orthorhombic Na₂PtSe₂ (space group Cmc2₁) by DFT (r2SCAN) → volume of the unit cell (Z = 4) 450.7 Å³
orthorhombic CaIrIn (space group Pnma) by DFT (r2SCAN) → unit-cell volume (Z = 4) 261.8 Å³, volume per atom 21.82 Å³
Al4PSbAs2 (space group Pm) by DFT-PBEsol → cell volume V 189.7 Å³, number of atoms in the cell 8
tetragonal HfNbO₄ (space group I4̄m2) by PET-OMAD-S (machine-learned potential) → conventional cell volume (12 atoms) 160.6 Å³
tetragonal InGa₂P₂As (space group I4̄m2) by DFT (r2SCAN) → volume of the unit cell 273.9 Å³, number of atoms in the cell 12, volume per atom 22.83 Å³
cubic Mn₄B₆O₁₃ (space group I4̄3m) by r2SCAN+U → volume of the conventional unit cell (Z = 2) 441.6 Å³
monoclinic RuO₂ (space group C2/m) by DFT-PBEsol → volume of the unit cell 198.0 Å³, number of atoms in the cell 18
orthorhombic InGa₃P₄ (space group Amm2) by optB88-vdW → unit cell volume 373.4 Å³, number of formula units Z 2
orthorhombic W₂TeO₉ (space group Cmmm) by MACE-MPA-0 (machine-learned potential) → unit-cell volume (Z = 2) 369.9 Å³
monoclinic Cd₄HgS₃Te₂ (space group Cm) by DFT-PBEsol → unit cell volume 565.3 Å³, number of formula units Z 2
KLiSe (space group P4/nmm) by PET-OMAD-S (machine-learned potential) → cell volume 142.6 Å³, number of formula units Z 2
monoclinic In₂Al₅ (space group C2/m) by DFT (LDA) → conventional cell volume 263.2 Å³, number of formula units Z 2, volume per atom 18.80 Å³